Calculated properties

* MnVF4 (Cmmm): r2SCAN+U electric field gradient Vzz at Mn 2.20 ×10²¹ V/m², Mn-site field-gradient asymmetry parameter 0.38, Mn quadrupolar coupling magnitude 17.6 MHz, max. NQR freq. (Mn) 5.14 MHz, electric field gradient Vzz at V 1.62 ×10²¹ V/m², V-site field-gradient asymmetry parameter 0.59
* Sr₁₀Mg₅WMo₄O₃₀ (P1̄, No. 2): r2SCAN meta-GGA electric field gradient Vzz at W 1.93 ×10²¹ V/m², W-site field-gradient asymmetry parameter 0.19
* Hf₂ZrO (Pnna, No. 52): r2SCAN meta-GGA electric field gradient Vzz at Hf 6.00 ×10²¹ V/m², Hf-site field-gradient asymmetry parameter 0.07, Hf quadrupolar coupling magnitude 489 MHz, max. NQR freq. (Hf) 105 MHz, electric field gradient Vzz at Zr -3.80 ×10²¹ V/m², Zr-site field-gradient asymmetry parameter 0.98
* Y₂ScCu₆ (P6/mmm, No. 191): r2SCAN meta-GGA electric field gradient Vzz at Cu 5.82 ×10²¹ V/m², Cu-site field-gradient asymmetry parameter 0.25, Cu quadrupolar coupling magnitude 30.9 MHz, max. NQR freq. (Cu) 15.6 MHz
* NZP-type BaTi₄(PO₄)₆: r2SCAN meta-GGA electric field gradient Vzz at Ba -24.4 ×10²¹ V/m², Ba-site field-gradient asymmetry parameter 0.00, Ba quadrupolar coupling magnitude 139 MHz, max. NQR freq. (Ba) 69.6 MHz, electric field gradient Vzz at P 0.77 ×10²¹ V/m², P-site field-gradient asymmetry parameter 0.59
* Ca₂Zn₃Ga (Fmmm, No. 69): r2SCAN meta-GGA electric field gradient Vzz at Ga 9.10 ×10²¹ V/m², Ga-site field-gradient asymmetry parameter 0.01, Ga quadrupolar coupling magnitude 37.6 MHz, max. NQR freq. (Ga) 18.8 MHz
* SrCoZnP (P4/nmm, No. 129): r2SCAN+rVV10 electric field gradient Vzz at P 0.07 ×10²¹ V/m², P-site field-gradient asymmetry parameter 0.00
* SrAuIn (Pnma, No. 62): r2SCAN meta-GGA electric field gradient Vzz at Sr 3.08 ×10²¹ V/m², Sr-site field-gradient asymmetry parameter 0.06, Sr quadrupolar coupling magnitude 22.7 MHz, max. NQR freq. (Sr) 3.79 MHz, electric field gradient Vzz at In 5.67 ×10²¹ V/m², In-site field-gradient asymmetry parameter 0.99
* potassium yttrium carbonate (KY(CO₃)₂) (C2/c, No. 15): r2SCAN meta-GGA electric field gradient Vzz at K 0.84 ×10²¹ V/m², K-site field-gradient asymmetry parameter 0.35, K quadrupolar coupling magnitude 1.23 MHz, max. NQR freq. (K) 0.626 MHz, electric field gradient Vzz at Y -3.82 ×10²¹ V/m², Y-site field-gradient asymmetry parameter 0.96
* MgIn₂Al (I4̄m2, No. 119): r2SCAN meta-GGA electric field gradient Vzz at Mg -0.13 ×10²¹ V/m², Mg-site field-gradient asymmetry parameter 0.00, Mg quadrupolar coupling magnitude 0.631 MHz, max. NQR freq. (Mg) 0.189 MHz, electric field gradient Vzz at Al -0.09 ×10²¹ V/m², Al-site field-gradient asymmetry parameter 0.00
* AgAuSnSe₄ (Imma, No. 74): r2SCAN+rVV10 electric field gradient Vzz at Ag -5.11 ×10²¹ V/m², electric field gradient Vzz at Sn -11.5 ×10²¹ V/m², Sn-site field-gradient asymmetry parameter 0.23
* AgSnGeS₄ (Imma, No. 74): r2SCAN meta-GGA electric field gradient Vzz at Ag -1.34 ×10²¹ V/m², Ag-site field-gradient asymmetry parameter 0.63, electric field gradient Vzz at Sn -3.42 ×10²¹ V/m², Sn-site field-gradient asymmetry parameter 0.55, electric field gradient Vzz at Ge 1.67 ×10²¹ V/m², Ge-site field-gradient asymmetry parameter 0.71
* NbIrGe (Pnma): r2SCAN meta-GGA electric field gradient Vzz at Nb -5.40 ×10²¹ V/m², Nb-site field-gradient asymmetry parameter 0.42, Nb quadrupolar coupling magnitude 41.8 MHz, max. NQR freq. (Nb) 6.87 MHz, electric field gradient Vzz at Ge 1.46 ×10²¹ V/m², Ge-site field-gradient asymmetry parameter 0.87
* Rb2LiRhBr6 (P-3m1): r2SCAN+rVV10 electric field gradient Vzz at Rb 2.11 ×10²¹ V/m², Rb-site field-gradient asymmetry parameter 0.00, Rb quadrupolar coupling magnitude 6.82 MHz, max. NQR freq. (Rb) 3.41 MHz, electric field gradient Vzz at Li 0.022 ×10²¹ V/m², Li-site field-gradient asymmetry parameter 0.00
* Rb3Li2GaMo4O16 (I-42d): r2SCAN meta-GGA electric field gradient Vzz at Li 0.015 ×10²¹ V/m², Li-site field-gradient asymmetry parameter 0.22, Li quadrupolar coupling magnitude 0.015 MHz, max. NQR freq. (Li) 0.007 MHz, electric field gradient Vzz at Ga -1.49 ×10²¹ V/m², Ga-site field-gradient asymmetry parameter 0.00
* Pd₄Ag₃Zn₂ (C2/m, No. 12): r2SCAN meta-GGA electric field gradient Vzz at Zn 2.07 ×10²¹ V/m², Zn-site field-gradient asymmetry parameter 0.44, Zn quadrupolar coupling magnitude 6.12 MHz, max. NQR freq. (Zn) 1.77 MHz
* CaCN2 (R-3m): r2SCAN meta-GGA electric field gradient Vzz at Ca 2.13 ×10²¹ V/m², Ca-site field-gradient asymmetry parameter 0.00, Ca quadrupolar coupling magnitude 2.10 MHz, max. NQR freq. (Ca) 0.451 MHz, electric field gradient Vzz at C -4.27 ×10²¹ V/m², C-site field-gradient asymmetry parameter 0.00
* Cs₂KEuF₆ (Fm3̄m, No. 225): r2SCAN meta-GGA electric field gradient Vzz at Cs 0.082 ×10²¹ V/m², Cs-site field-gradient asymmetry parameter 0.00, Cs quadrupolar coupling magnitude 0.0068 MHz, max. NQR freq. (Cs) 0.0015 MHz, electric field gradient Vzz at K -0.29 ×10²¹ V/m², K-site field-gradient asymmetry parameter 0.00
* C15 SrPd₂: r2SCAN meta-GGA electric field gradient Vzz at Sr 0.00 ×10²¹ V/m²
* Sr3IrO6 (R-3): r2SCAN meta-GGA electric field gradient Vzz at Sr -3.28 ×10²¹ V/m², Sr-site field-gradient asymmetry parameter 0.77, Sr quadrupolar coupling magnitude 24.2 MHz, max. NQR freq. (Sr) 3.83 MHz
* Pd₁₂Cu₆Sn (R3̄, No. 148): r2SCAN meta-GGA electric field gradient Vzz at Cu 0.75 ×10²¹ V/m², Cu-site field-gradient asymmetry parameter 0.75, Cu quadrupolar coupling magnitude 3.96 MHz, max. NQR freq. (Cu) 2.16 MHz, electric field gradient Vzz at Sn 0.60 ×10²¹ V/m², Sn-site field-gradient asymmetry parameter 0.00
* SrAu₂Zn₂In (P3̄m1, No. 164): r2SCAN meta-GGA electric field gradient Vzz at Sr -1.99 ×10²¹ V/m², Sr-site field-gradient asymmetry parameter 0.00, Sr quadrupolar coupling magnitude 14.7 MHz, max. NQR freq. (Sr) 2.44 MHz, electric field gradient Vzz at Zn 6.57 ×10²¹ V/m², Zn-site field-gradient asymmetry parameter 0.00
* VMoPt₂ (Cmmm, No. 65): r2SCAN meta-GGA electric field gradient Vzz at V 0.47 ×10²¹ V/m², V quadrupolar coupling magnitude 0.593 MHz, max. NQR freq. (V) 0.119 MHz
* Rh7Ge (Fm-3m): r2SCAN meta-GGA electric field gradient Vzz at Ge 0.00 ×10²¹ V/m²
* (C₄H₆O₄)(CH₄N₂S)₂ (P1̄, No. 2): r2SCAN+rVV10 electric field gradient Vzz at S 21.6 ×10²¹ V/m², S-site field-gradient asymmetry parameter 0.37, S quadrupolar coupling magnitude 36.3 MHz, max. NQR freq. (S) 18.6 MHz
* RbGeClF₂ (P2₁/m, No. 11): r2SCAN+rVV10 electric field gradient Vzz at F 10.5 ×10²¹ V/m², F-site field-gradient asymmetry parameter 0.04
* Ca₂RhCu₃ (R3̄m, No. 166): r2SCAN meta-GGA electric field gradient Vzz at Ca 0.99 ×10²¹ V/m², Ca-site field-gradient asymmetry parameter 0.00, Ca quadrupolar coupling magnitude 0.973 MHz, max. NQR freq. (Ca) 0.208 MHz, electric field gradient Vzz at Rh -11.4 ×10²¹ V/m², Rh-site field-gradient asymmetry parameter 0.00
* iron(II) orthogermanate (Fe₂GeO₄) (I4₁/a, No. 88): r2SCAN+U electric field gradient Vzz at O 10.1 ×10²¹ V/m², O-site field-gradient asymmetry parameter 0.02, O quadrupolar coupling magnitude 6.22 MHz, max. NQR freq. (O) 1.87 MHz
* CuAu₂InO₆ (C2/c, No. 15): r2SCAN+U+rVV10 electric field gradient Vzz at Cu -13.4 ×10²¹ V/m², Cu-site field-gradient asymmetry parameter 0.14, Cu quadrupolar coupling magnitude 71.4 MHz, max. NQR freq. (Cu) 35.8 MHz, electric field gradient Vzz at In 19.4 ×10²¹ V/m², In-site field-gradient asymmetry parameter 0.28
* Ti₃MoPd (Cmcm, No. 63): r2SCAN meta-GGA electric field gradient Vzz at Mo -2.01 ×10²¹ V/m², Mo-site field-gradient asymmetry parameter 0.45, Mo quadrupolar coupling magnitude 1.07 MHz, max. NQR freq. (Mo) 0.310 MHz, electric field gradient Vzz at Pd 2.75 ×10²¹ V/m², Pd-site field-gradient asymmetry parameter 0.22
* VMnRu₄Si₂ (R3̄m, No. 166): r2SCAN meta-GGA electric field gradient Vzz at V -0.07 ×10²¹ V/m², V-site field-gradient asymmetry parameter 0.00, V quadrupolar coupling magnitude 0.094 MHz, max. NQR freq. (V) 0.020 MHz, electric field gradient Vzz at Mn 0.07 ×10²¹ V/m², Mn-site field-gradient asymmetry parameter 0.00
* Sr₂ScVO₆ (Fm3̄m, No. 225): r2SCAN meta-GGA electric field gradient Vzz at Sr 0.00 ×10²¹ V/m², electric field gradient Vzz at Sc 0.00 ×10²¹ V/m², electric field gradient Vzz at V 0.00 ×10²¹ V/m², electric field gradient Vzz at O 1.64 ×10²¹ V/m², O-site field-gradient asymmetry parameter 0.00, O quadrupolar coupling magnitude 1.02 MHz